Crystal, Space group, Theory, Result
TiSrSb2, "R-3m, #166", PET-OMAD-S (machine-learned potential), "cell volume (hexagonal axes, 12 atoms) 327.2 Å³"
Ga2AlP3, "Imm2, #44", GFN1-xTB (tight binding), unit cell volume (12 atoms) 265.1 Å³
ordered YTiSn0.75Ge0.25, "I4mm, #107", PET-OMat-S (machine-learned potential), volume of the conventional unit cell (24 atoms) 563.1 Å³
WRuO4N, "P4_2/ncm, #138", r²SCAN+rVV10, unit cell volume (Z = 8) 618.8 Å³
SnHgAg2Te3S, "Cm, #8", r²SCAN+rVV10, unit cell volume (Z = 2) 489.9 Å³
PdCoSc2, "P4/mmm, #123", rMS-RPBEl, cell volume V (Z = 1) 68.14 Å³
tetragonal YOCl, -, GGA-PBEsol, unit cell volume (Z = 2) 98.12 Å³; volume per atom 16.35 Å³
MoZrN2, "P-6m2, #187", GGA-PBE, unit-cell volume 44.88 Å³; number of formula units Z 1
ZrTl2S3, "P2_1/m, #11", rev-vdW-DF2, unit cell volume 305.5 Å³; number of formula units Z 2
wurtzite HgSe, P63mc, r²SCAN, unit cell volume (4 atoms) 118.9 Å³
Al4MoC3, "P6_3/mmc, #194", r²SCAN, volume of the conventional unit cell (32 atoms) 396.5 Å³
MoNa2O2Se2, "C2/c, #15", GGA-PBEsol, conventional cell volume (Z = 4) 604.7 Å³
Ti2BiKO6, "P4mm, #99", GGA-PBEsol, conventional cell volume (10 atoms) 123.9 Å³
ZrSi2C3, "P6_3mc, #186", GGA-PBE, cell volume 148.7 Å³; number of formula units Z 2
Sr2RuGaN, P4/mmm, LDA, volume of the conventional unit cell 103.6 Å³; number of atoms in the cell 5; volume per atom 20.72 Å³
ZnHf2Zr3Ta2O16, P21, r²SCAN, conventional cell volume (48 atoms) 520.3 Å³